Calculated properties

[r2SCAN] VFePt2 (P4/mmm): calculated band gap with spin-orbit coupling = 0.00 eV